Computed values

SnS (stannous sulfide) (P3m1, No. 156), (0001) biaxial strain, ε = -0.75% / mBEEF / theoretical direct band gap: 1.889 eV; vs measured: unstrained SnS (orthorhombic, Pnma): smallest direct gap 1.3 eV
HP-bismuth sesquioxide (P31c, No. 159), (10-10) biaxial strain, ε = +0.8% / HSE06 / theoretical direct band gap: 2.755 eV / E(ε) − E(0): 0.442 meV per atom / average in-plane normal stress (+ tensile, − compressive): 0.571 GPa; vs measured: unstrained Bi2O3 (β, tetragonal, P-421c): band gap 2.58 eV
Sc3AlN4 (I4/mmm, No. 139), (001) biaxial strain, ε = -1% / HSEsol / theoretical direct band gap: 1.302 eV
CaAt2 (calcium astatide) (P-3m1, No. 164), (0001) biaxial strain, ε = +1% / CAM-B3LYP / theoretical direct band gap: 6.477 eV